DFT results

Formula  Space group  Case  Functional  Remark  Result
orthorhombic cadmium metatitanate  Pnma  -1.6% uniaxial strain parallel to [001]  r2SCAN  doubtful  electron effective mass 0.90 m_e
rhombohedral VMn3Te8  R-3m  sheet, number of layers: 2  rVV10  -  cleavage energy 0.5 J/m2
Cs2NbBr6  Fm-3m  -  r²SCAN+rVV10  -  computed band gap 0.3 eV
monoclinic K2Ca6Si4O15  P2/c  F_O, Wyckoff site 4g, x = 0.29, y = 0.49, z = 0.99  r²SCAN with HSE06 band edges  -  zero phonon line (hole capture at charge -1) 5.26 eV; relaxation energy (hole capture at charge -1) 1.45 eV; mean phonon energy (hole capture at charge -1) 73 meV; lower bound on the Huang Rhys factor (hole capture at charge -1) 19.8; classical barrier to nonradiative capture (hole capture at charge -1) 2.49 eV; emission peak if radiative (hole capture at charge -1) 3.81 eV
MgZn2O3  P-3m1  -  PBEsol  -  formation energy -1.8 eV/atom
tetragonal PdPt2Ag  P4/mmm  -  r2SCAN  -  absorption of a small sphere in water (400 to 700 nm) 15 μm²/μm³; absorption of a small sphere in water (700 to 1350 nm) 2.8 μm²/μm³
hexagonal ordered Mg1.5Cd1.5Rh  P-62m  -  r2SCAN  -  mean Bader basin volume (Mg) 6.0 Å³; mean Bader basin volume (Rh) 27.6 Å³; mean Bader basin volume (Cd) 24.0 Å³
monoclinic Ta4BTe5  C2/m  -  r2SCAN  -  formation energy -0.5 eV/atom
trigonal LaPtCrO6  P-31c  -  r2SCAN  -  mean Bader charge (La) 2.30 e; mean Bader charge (Pt) 1.74 e; mean Bader charge (Cr) 2.14 e; mean Bader charge (O) -1.03 e
Ba2PaVO6  Fm-3m  -  r2SCAN  -  formation energy -3.3 eV/atom
monoclinic MnVS4  P2/m  -  r²SCAN+rVV10  -  plasma frequency 1.87 eV; rms Fermi velocity 3.16 ×10⁵ m/s; resistivity times mean free path 46.8 ×10⁻¹⁶ Ω m²; lowest plasma frequency 0.98 eV; highest plasma frequency 2.31 eV; resistivity times mean free path along best axis 30.2 ×10⁻¹⁶ Ω m²
trigonal SnGe5  P3m1  P = 3 GPa  PBEsol  without LO-TO splitting  highest zone-center phonon 287 cm-1